First-principles data

Q: What does r2SCAN+rVV10 give for tetragonal Bi3Pt4Sr2Sb [P-4m2]?
A: The unscreened plasma energy of free electrons is 3.79 eV, the least unscreened plasma energy over polarisations is 2.06 eV, the lowest plasmon is 12.08 eV, the plasmonic quality −ε1/ε2 at 633 nm is 0.22, the sunlight absorbed by an opaque piece is 43 % and the daylight through a 10 nm film is 35 %.

Q: What does r2SCAN with HSE06 band edges give for a Lu monovacancy (V_Lu) in tetragonal scheelite lutetium niobate (remark: further charges may be stable)?
A: The unpaired electrons (charge +2) is 1, the unpaired electrons (charge -1) is 0.00 and the unpaired electrons (charge -3) is 0.00.

Q: What does r2SCAN+U give for Th2S3-type Ti2O3 [Pnma]?
A: The shear modulus is 137 GPa and the Young's modulus is 338 GPa.
In the lab, Ti2O3 (R-3c) shows a shear modulus of 94.5 GPa.

Task: estimate the r²SCAN result for tetragonal NiCoSc2 [P4/mmm].
Answer: absorption of a small sphere in water (400 to 700 nm) 16 μm²/μm³ and absorption of a small sphere in water (700 to 1350 nm) 8.5 μm²/μm³

Q: What does HSE06 give for neutral Ni on the Zr site (Ni_Zr) in tetragonal Ni5ZrAs [P4/mmm] (28-atom supercell)?
A: The density of states within about 0.4 eV of the Fermi level is 0.292 states/eV per atom, the spin polarisation near the Fermi level is -7.83 %, the net spin moment of the cell is 1.586 μB and the largest spin moment on one atom is 1.375 μB.

Task: estimate the HSE06 result for tetragonal rubidium azide (RbN3) [I4/mcm] (keeping the CsN3 lattice).
Answer: calculated smallest direct gap 5.202 eV

Task: estimate the optPBE-vdW result for the neutral Ga self-interstitial (Ga_i) in triclinic ordered GaP0.5Sb0.5 [P1] (24-atom supercell, referenced to the pure elements) (remark: doubtful: it includes the strain energy of another functional's geometry).
Answer: formation energy 2.28 eV

Q: What does HSE06@PBE give for a sheet of Sb4SSeTe4 (+2% uniaxial strain along a shortest lattice vector)?
A: The calculated band gap is 1.12 eV.

Q: What does r²SCAN give for NbCoGe [Pnma]?
A: The states at the Fermi level per eV per atom of its element (Nb 4d) is 0.39, the states at the Fermi level per eV per atom of its element (Co 3d) is 0.50, the states at the Fermi level per eV per atom of its element (Ge 4s) is 0.003 and the states at the Fermi level per eV per atom of its element (Ge 4p) is 0.040.

Task: estimate the r²SCAN result for Ca2Ta2O7 [Cmc21].
Answer: density 6.38 g/cm³

Task: estimate the r²SCAN result for monoclinic PtPbCa2O6 [P21/c].
Answer: field gradient Vzz (Ca) -3.02 ×10²¹ V/m², field gradient's asymmetry (Ca) 0.58, quadrupole coupling size (Ca) 2.98 MHz, highest NQR line (Ca) 0.617 MHz, field gradient Vzz (Pb) -5.75 ×10²¹ V/m² and field gradient's asymmetry (Pb) 0.60

Q: What does HSE06 give for Rb migration by the vacancy mechanism in RbBr (rock-salt, charge -1)?
A: The migration barrier (one hop, over the shortest distance, 4.90 Å) is 0.61 eV.

Q: What does band alignment in G0W0 (on r2SCAN's bands) give for the (11-20) surface of MgZrO3 [R3c]?
A: The surface ionisation energy by G0W0 at the most stable face is 8.75 eV.

Q: What does HSE06 give for rhombohedral PuPaLi2O6 [R-3]?
A: The calculated least direct gap is 2.93 eV.

Task: estimate the r2SCAN+rVV10 result for rhombohedral U3PaK4Se8 [R-3m].
Answer: cohesive energy 4.74 eV/atom, density 6.08 g/cm³ and formation energy with spin-orbit coupling -1.590 eV/atom

Task: estimate the PET-OMat-S+D3(BJ) (machine-learned potential) result for Si substituting for N (next to 4 In and 2 Sc) in YSc2In3N6 [Pmmm] (1 in 24).
Answer: substitution energy 4.63 eV

Task: estimate the r²SCAN result for orthorhombic MgSr14Ba [Amm2].
Answer: elastic constant (C44) 3.9 GPa, elastic constant (C55) 4.9 GPa and elastic constant (C66) 5.3 GPa

Q: What does r²SCAN give for Ni2AuGe4 [R-3m]?
A: The superconducting gap is 0.030 meV, the London penetration depth is 41 nm, the coherence length is 3900 nm, the Sommerfeld coefficient with phonon enhancement is 7.5 mJ/(K² mol of formula units), the states of both spins at Fermi level is 0.33 per eV per atom and the plasma energy is 5.8 eV.

Task: estimate the rev-vdW-DF2 result for tetragonal AlCuCoRu [P4mm] (applied [001]–[110] shear of +6.75%).
Answer: density of states within about 0.2 eV of the Fermi level 1.226 states/eV per atom, mean Fermi velocity 2.503 10⁵ m/s, spin polarisation near the Fermi level -36.23 % and largest spin moment on one atom 0.961 μB

Q: What does r²SCAN give for orthorhombic InGd3O6 [Cmc21]?
A: The bulk modulus is 135 GPa.

Q: What does r2SCAN+rVV10 give for amorphous Sn48Zn37Ge15 oxide (remark: a learned potential made the glass; this method failed its lab check; its conductivities tend to be low)?
A: The Allen-Feldman thermal conductivity (600 K) is 0.908 W/(m K).

Q: What does r²SCAN give for the (0001) surface of NiPtIrO6 [P-31c] (ending in half a plane of Ni over 3 O)?
A: The work function is 6.27 eV.

Q: What does r2SCAN+rVV10 give for tetragonal ordered LaSe0.5S0.5 [P4/mmm]?
A: The mean Bader basin volume (La) is 23.1 Å³, the mean Bader basin volume (Se) is 31.4 Å³ and the mean Bader basin volume (S) is 29.3 Å³.

Task: estimate the r2SCAN+rVV10 result for C18H26Lu2N2O20 [P-1].
Answer: hole mass (at 19° from [110]) 10 m_e, hole mass (at 22° from [1−11]) 29 m_e and hole mass (at 4° from [1−1−1]) 49 m_e

Q: What does r²SCAN give for an O interstitial defect (O_i) in 4H-silicon carbide [P63mc]?
A: The metastable transition level above valence band (-1/-2) is 1.19 eV.

Task: estimate the r²SCAN result for monoclinic Pt2Pd5Ni5 [C2/m].
Answer: states at Fermi level with spin-orbit coupling 1.07 per eV per atom

Task: estimate the r2SCAN with spin–orbit coupling result for orthorhombic BiCa3Sb [Pmmn] (remark: The undoped crystal's own electrons and holes change the coefficient by 10 μV/K or more up to 10¹⁸ per cm³ at 600 K and up to 10¹⁹ at 900 K, and the second set's often at heavier doping and lower temperature too. Those values hang on the gap, and on giving electrons and holes the same relaxation time. r2SCAN usually makes a gap too narrow).
Answer: undoped conductivity over relaxation time (600 K) 0.0096 ×10¹⁸ per Ω m s and undoped conductivity over relaxation time (900 K) 0.15 ×10¹⁸ per Ω m s

Task: estimate the r2SCAN+rVV10 result for monoclinic In2Cd2HgBr6 [P2/m].
Answer: reflectance (450 nm) 19 %, reflectance (550 nm) 13 %, reflectance (633 nm) 28 % and reflectance (650 nm) 31 %

Task: estimate the r²SCAN result for orthorhombic AgCu2Pd6 [Fmmm].
Answer: colour CIELAB (L*) 84, colour CIELAB (a*) 0.00, colour CIELAB (b*) 5 and colour CIELAB (C*) 5

Q: What does r2SCAN+rVV10 give for triclinic Zn2HgCs2Cl6 [P-1]?
A: The energy above hull is 84 meV/atom, the cohesive energy is 2.84 eV/atom, the density is 3.64 g/cm³ and the formation energy with spin-orbit coupling is -1.605 eV/atom.

Q: What does r²SCAN give for cubic FeMnVTi [F-43m]?
A: The site moments (Ti) is -0.91 μB, the site moments (V) is -1.80 μB, the site moments (Mn) is 2.40 μB and the site moments (Fe) is 2.26 μB.

Q: What does HISS give for hexagonal Ba3NP [P63/mmc] (remark: without LO-TO splitting)?
A: The highest zone-center phonon frequency is 497 cm-1.